formula & symmetry & case & method & result \\
\hline
Ni₂AlCu₃ & P3m1 & in the Ru₃AlNi₂ lattice & r²SCAN & lowest optical phonon at the zone centre (negative if imaginary) 66.16 cm⁻¹ \\
SrAu₂S₄O₁₆ & Fddd & - & r²SCAN & vibrational free energy (50 K) 91 meV/atom; vibrational free energy (100 K) 89 meV/atom; vibrational free energy (200 K) 78 meV/atom; vibrational free energy (298 K) 61 meV/atom; vibrational free energy (600 K) -24 meV/atom; vibrational free energy (1000 K) -186 meV/atom \\
Nd2TiVO6 & C2/m & - & r²SCAN & formation energy -3.38 eV per atom \\
AlCuSc₂ & Amm2 & - & PET-OMAD-S (machine-learned potential) & shear modulus (Hill average) 37.91 GPa; Young's modulus (Hill average) 97.80 GPa; Poisson's ratio (Hill average) 0.290; longitudinal speed of sound in a polycrystal 5.629 km/s; transverse speed of sound in a polycrystal 3.061 km/s; elastic Debye temperature 384.3 K \\
IrWO₄ & Cmmm & -0.5% (100) biaxial strain & GGA-PBEsol & density of states within about 0.2 eV of the Fermi level 0.262 states/eV per atom; energy relative to the unstrained cell 1.208 meV/atom; mean in-plane stress, positive in tension -3.232 GPa \\
Rh₉LaBa₂ & R-3m & - & r²SCAN & resistivity times mean free path along worst axis 27.7 ×10⁻¹⁶ Ω m² \\
Rh₅Cr₂Ge & Pbam & - & r²SCAN & quadrupole coupling size (Ge) 27.0 MHz; highest NQR line (Ge) 4.48 MHz \\
NH₄AlF₄ & P4₂/mbc & (1 0 2)-oriented surface, outermost layer a half layer of F, subsurface HF₂, a half layer of F and 3 H & r2SCAN+rVV10 & surface energy 0.70 J/m² \\